monoclinic Bi2WO4(TeO3)2 (C2/c), Co_{Te} defect, in the growth that favours it most by r2SCAN+rVV10 with HSE06 band edges (remark: further charges may be stable) → formation energy (charge +1, Fermi level at VBM) 2.38 eV, formation energy (charge 0, Fermi level at VBM) 2.91 eV, formation energy (charge -1, Fermi level at VBM) 3.96 eV, formation energy (charge -2, Fermi level at VBM) 6.08 eV, formation energy (charge -3, Fermi level at VBM) 10.17 eV